Calculated properties

Crystal & Space group & Method & Real part of the dielectric constant at a wavelength of 633 nm & Dielectric loss factor ε″ at 633 nm wavelength \\
\hline
triclinic Mo3Rh2Pt2 & P-1 & r²SCAN & -6.6 & 40 \\